First-principles data

Calculations on CoGa2Rh4Zn (P4/mmm, #123) with DFT-r2SCAN yield an unscreened Drude plasma energy of 4.32 eV, a minimum Drude plasma frequency over polarization directions of 4.13 eV, a position of the lowest plasmon resonance of 19.19 eV, a solar energy absorption of an opaque layer of 43 %, a T_vis of a 10 nm film of 20 % and a width of the hyperbolic frequency range of 0.00 eV.
With DFT-r2SCAN, we obtain for Pd6Zn2Bi (C2/m) an unscreened Drude plasma energy of 4.26 eV, a minimum Drude plasma frequency over polarization directions of 3.64 eV, a −ε′/ε″ (633 nm) of 0.52, a solar energy absorption of an opaque layer of 35 %, a T_vis of a 10 nm film of 25 % and a width of the hyperbolic frequency range of 0.00 eV.
With DFT-r2SCAN, we obtain for Au7Ca3Pd2 (R-3m, #166) an unscreened Drude plasma energy of 4.59 eV, a minimum Drude plasma frequency over polarization directions of 4.15 eV, a −ε′/ε″ (633 nm) of 0.52, a solar energy absorption of an opaque layer of 33 %, a T_vis of a 10 nm film of 34 % and a width of the hyperbolic frequency range of 0.00 eV.
With DFT-r2SCAN, we obtain for Ni10Si2Tb (P4/nmm, #129) an unscreened Drude plasma energy of 2.90 eV, a minimum Drude plasma frequency over polarization directions of 2.65 eV, a position of the lowest plasmon resonance of 15.79 eV, a −ε′/ε″ (633 nm) of 0.21, a solar energy absorption of an opaque layer of 36 % and a T_vis of a 10 nm film of 20 %.
With DFT-r2SCAN, we obtain for Sc2GaAl2 (Amm2) an unscreened Drude plasma energy of 3.64 eV, a minimum Drude plasma frequency over polarization directions of 2.89 eV, a position of the lowest plasmon resonance of 14.79 eV, a solar energy absorption of an opaque layer of 45 %, a T_vis of a 10 nm film of 23 % and a width of the hyperbolic frequency range of 0.00 eV.
Calculations on BiIn2Pd8 (P4/mmm, #123) with DFT-r2SCAN yield an unscreened Drude plasma energy of 4.19 eV, a −ε′/ε″ (633 nm) of 0.50, a solar energy absorption of an opaque layer of 35 %, a T_vis of a 10 nm film of 22 %, a width of the hyperbolic frequency range of 0.00 eV and a mean imaginary dielectric constant ε₂ due to interband transitions at wavelengths of 800 to 2500 nm of 44.
Calculations on Ag2Br2F (Pnma, #62) with DFT-r2SCAN yield an unscreened Drude plasma energy of 1.80 eV, a minimum Drude plasma frequency over polarization directions of 0.92 eV, a position of the lowest plasmon resonance of 2.42 eV, an above-plasmon transparency window width of 1.79 eV, a −ε′/ε″ (633 nm) of 0.13 and a solar energy absorption of an opaque layer of 62 %.
With DFT-r2SCAN, we obtain for BaIn2Sn2 (I4/mmm) an unscreened Drude plasma energy of 4.76 eV, a position of the lowest plasmon resonance of 10.90 eV, a −ε′/ε″ (633 nm) of 0.02, a solar energy absorption of an opaque layer of 38 %, a T_vis of a 10 nm film of 16 % and a width of the hyperbolic frequency range of 0.00 eV.
With DFT-r2SCAN, we obtain for Ag3Sc4Zn (P4/mmm, #123) an unscreened Drude plasma energy of 4.31 eV, a minimum Drude plasma frequency over polarization directions of 3.61 eV, a position of the lowest plasmon resonance of 11.63 eV, a −ε′/ε″ (633 nm) of 0.28, a solar energy absorption of an opaque layer of 43 % and a T_vis of a 10 nm film of 46 %.
With DFT-r2SCAN, we obtain for AlLaMg2Pt4 (R-3m, #166) an unscreened Drude plasma energy of 4.38 eV, a minimum Drude plasma frequency over polarization directions of 3.59 eV, a position of the lowest plasmon resonance of 13.23 eV, a −ε′/ε″ (633 nm) of 0.73, a solar energy absorption of an opaque layer of 33 % and a T_vis of a 10 nm film of 26 %.
Calculations on Zn3Ga2Al3 (Immm) with DFT-r2SCAN yield an unscreened Drude plasma energy of 10.89 eV, a minimum Drude plasma frequency over polarization directions of 10.11 eV, a position of the lowest plasmon resonance of 14.30 eV, a −ε′/ε″ (633 nm) of 1.2, a solar energy absorption of an opaque layer of 11 % and a T_vis of a 10 nm film of 7 %.
With DFT-r2SCAN, we obtain for B2CoCr2 (Cmmm, #65) an unscreened Drude plasma energy of 3.63 eV, a minimum Drude plasma frequency over polarization directions of 2.90 eV, a position of the lowest plasmon resonance of 23.74 eV, a solar energy absorption of an opaque layer of 45 %, a T_vis of a 10 nm film of 19 % and a width of the hyperbolic frequency range of 0.00 eV.
Calculations on Ga5RhSc3 (P-62m, #189) with DFT-r2SCAN yield an unscreened Drude plasma energy of 3.25 eV, a position of the lowest plasmon resonance of 14.90 eV, a solar energy absorption of an opaque layer of 47 %, a T_vis of a 10 nm film of 19 %, a width of the hyperbolic frequency range of 0.00 eV and a mean imaginary dielectric constant ε₂ due to interband transitions at wavelengths of 800 to 2500 nm of 29.
Calculations on Y3IrAg (Fmmm) with DFT-r2SCAN yield an unscreened Drude plasma energy of 2.56 eV, a minimum Drude plasma frequency over polarization directions of 2.33 eV, a position of the lowest plasmon resonance of 12.22 eV, a −ε′/ε″ (633 nm) of 0.26, a solar energy absorption of an opaque layer of 44 % and a T_vis of a 10 nm film of 34 %.
Calculations on IrPt7 (Fm-3m, #225) with DFT-r2SCAN yield an unscreened Drude plasma energy of 7.19 eV, a −ε′/ε″ (633 nm) of 1.1, a solar energy absorption of an opaque layer of 18 %, a T_vis of a 10 nm film of 16 % and a mean imaginary dielectric constant ε₂ due to interband transitions at wavelengths of 800 to 2500 nm of 56.
With DFT-r2SCAN, we obtain for Au3Ge (Pmm2, #25) an unscreened Drude plasma energy of 6.81 eV, a minimum Drude plasma frequency over polarization directions of 6.56 eV, a position of the lowest plasmon resonance of 11.79 eV, a −ε′/ε″ (633 nm) of 0.78, a solar energy absorption of an opaque layer of 27 % and a T_vis of a 10 nm film of 24 %.
With DFT-r2SCAN, we obtain for Mg6PtRh2 (P42/mnm, #136) an unscreened Drude plasma energy of 4.42 eV, a minimum Drude plasma frequency over polarization directions of 4.24 eV, a position of the lowest plasmon resonance of 9.45 eV, a −ε′/ε″ (633 nm) of 0.42, a solar energy absorption of an opaque layer of 34 % and a T_vis of a 10 nm film of 33 %.
Calculations on Ni4YZn8 (I4/mmm, #139) with DFT-r2SCAN yield an unscreened Drude plasma energy of 5.15 eV, a minimum Drude plasma frequency over polarization directions of 4.13 eV, a position of the lowest plasmon resonance of 13.46 eV, a −ε′/ε″ (633 nm) of 0.14, a solar energy absorption of an opaque layer of 35 % and a T_vis of a 10 nm film of 25 %.
Calculations on In3Pt12Sn (P4/mmm, #123) with DFT-r2SCAN yield an unscreened Drude plasma energy of 3.64 eV, a minimum Drude plasma frequency over polarization directions of 3.26 eV, a position of the lowest plasmon resonance of 22.56 eV, a solar energy absorption of an opaque layer of 39 %, a T_vis of a 10 nm film of 12 % and a width of the hyperbolic frequency range of 0.00 eV.
Calculations on YGeSe (I4/mmm) with DFT-r2SCAN yield an unscreened Drude plasma energy of 5.23 eV, a minimum Drude plasma frequency over polarization directions of 0.88 eV, a position of the lowest plasmon resonance of 17.15 eV, a −ε′/ε″ (633 nm) of 0.16 and a solar energy absorption of an opaque layer of 48 %.
With r²SCAN+rVV10, we obtain for Bi3CaPd4Sr2 (P-4m2, #115) an unscreened Drude plasma energy of 3.19 eV, a minimum Drude plasma frequency over polarization directions of 2.47 eV, a position of the lowest plasmon resonance of 11.17 eV, a −ε′/ε″ (633 nm) of 0.03, a solar energy absorption of an opaque layer of 50 % and a T_vis of a 10 nm film of 43 %.
With DFT-r2SCAN, we obtain for Au5NbPd6 (Cmmm, #65) an unscreened Drude plasma energy of 3.93 eV, a minimum Drude plasma frequency over polarization directions of 3.60 eV, a position of the lowest plasmon resonance of 23.50 eV, a −ε′/ε″ (633 nm) of 0.30, a solar energy absorption of an opaque layer of 35 % and a T_vis of a 10 nm film of 15 %.
Calculations on Ni4P4Ti3 (Immm, #71) with DFT-r2SCAN yield an unscreened Drude plasma energy of 2.77 eV, a minimum Drude plasma frequency over polarization directions of 2.48 eV, a position of the lowest plasmon resonance of 20.85 eV, a solar energy absorption of an opaque layer of 47 %, a T_vis of a 10 nm film of 22 % and a width of the hyperbolic frequency range of 0.00 eV.
Calculations on SrPd4Ag8 (I4/mmm) with DFT-r2SCAN yield an unscreened Drude plasma energy of 5.19 eV, a minimum Drude plasma frequency over polarization directions of 5.10 eV, a position of the lowest plasmon resonance of 7.12 eV, a −ε′/ε″ (633 nm) of 0.54, a solar energy absorption of an opaque layer of 34 % and a T_vis of a 10 nm film of 38 %.